Simulation summary

When SSiTe2Tl2 (I4mm) is calculated with PBEsol, the cell volume (12 atoms) is 361.0 Å³.